Computed values

Calculations on vacancy-ordered double perovskite Br6Rb2Te with DFT (LDA) yield a theoretical Eg^dir of 1.99 eV.
With HSE06 + spin-orbit coupling, we obtain for electrons in TeO2 (Ima2) a thermopower S with 1e+18 carriers/cm³ at 300 K of -579 uV/K, a thermopower S with 1e+19 carriers/cm³ at 300 K of -380 uV/K, a thermopower S with 1e+20 carriers/cm³ at 300 K of -184 uV/K and a thermopower S with 1e+21 carriers/cm³ at 300 K of -50 uV/K.